DFT results

BaZnMo2O8 (space group P-3m1) was studied in DFT-r2SCAN, where its energy above hull equals 33 meV/atom, its cohesive energy equals 5.46 eV/atom and its density equals 4.29 g/cm³.

PoCl (space group C2/m) was studied in r²SCAN+rVV10, where its energy above hull equals 19 meV/atom, its cohesive energy equals 2.45 eV/atom, its density equals 6.64 g/cm³ and its formation energy with spin-orbit coupling equals -0.546 eV/atom.

CrSCl (space group R3m) was studied in r²SCAN+rVV10, where its energy above hull equals 13 meV/atom, its cohesive energy equals 4.00 eV/atom and its density equals 3.33 g/cm³.

Within r²SCAN+U+rVV10, WHCl6 (space group P-1) is found to have an energy above hull of 33 meV/atom and a density of 3.62 g/cm³.

Within r²SCAN+rVV10, Rb2SnAs2S6 (space group P-3) is found to have an energy above hull of 0.0 meV/atom, a cohesive energy of 3.45 eV/atom, a density of 3.59 g/cm³ and a formation energy with spin-orbit coupling of -0.748 eV/atom.

Within DFT-r2SCAN, NaCaBe2(BO3)2F (space group Cc) is found to have an energy above hull of 13 meV/atom, a cohesive energy of 6.10 eV/atom and a density of 2.76 g/cm³.

Cr4OF11 (space group P1) was studied in r²SCAN+U, where its energy above hull equals 30 meV/atom and its density equals 3.93 g/cm³.

Rb2Ag2ThS4 (space group C2/m) was studied in r²SCAN+rVV10, where its energy above hull equals 0.0 meV/atom, its cohesive energy equals 4.34 eV/atom, its density equals 5.31 g/cm³ and its formation energy with spin-orbit coupling equals -1.378 eV/atom.

Within r²SCAN+U, EuNiAtO6 (space group P312) is found to have an energy above hull of 46 meV/atom, a density of 7.09 g/cm³ and a formation energy with spin-orbit coupling of -1.275 eV/atom.

Within DFT-r2SCAN, BaAg(SeO3)2 (space group C2/c) is found to have an energy above hull of 105 meV/atom, a cohesive energy of 3.96 eV/atom and a density of 5.27 g/cm³.

Within r²SCAN+U+rVV10, In2VCl2F2 (space group C2/m) is found to have an energy above hull of 47 meV/atom and a density of 4.36 g/cm³.

Within r²SCAN+rVV10, Na4LiBr5 (space group R-3m) is found to have an energy above hull of 7 meV/atom, a cohesive energy of 3.14 eV/atom and a density of 3.37 g/cm³.

Within DFT-r2SCAN, Dy6TeO12 (space group R-3) (remark: 4f levels left out) is found to have an energy above hull of 0.0 meV/atom, a density of 8.37 g/cm³ and a formation energy with spin-orbit coupling of -3.422 eV/atom.

Within r²SCAN+U, Sr3Fe2CmO8 (space group Amm2) is found to have an energy above hull of 18 meV/atom, a density of 6.73 g/cm³, a net moment of 0.00 μB per formula unit and a formation energy with spin-orbit coupling of -2.656 eV/atom.

Within r²SCAN+rVV10, Ba2ScCl7 (space group P21/c) is found to have an energy above hull of 8 meV/atom, a cohesive energy of 4.60 eV/atom and a density of 3.43 g/cm³.

Within r²SCAN+U, Rb2Ni3F8 (space group C2/m) is found to have an energy above hull of 57 meV/atom and a density of 4.02 g/cm³.

Within DFT-r2SCAN, BaCaAl4O8 (space group Imm2) is found to have an energy above hull of 0.0 meV/atom, a cohesive energy of 6.28 eV/atom and a density of 3.73 g/cm³.